Computed values

strained cells' levels (r2SCAN, without spin-orbit coupling) predicts that CuCd2AlS4 in I-4 has a CBM deformation potential E_def of 4.9 eV.